First-principles data

Tl2CdSe2 (P-4m2) by r2SCAN+rVV10 -> cell volume 143.6 Å³, number of atoms in the cell 5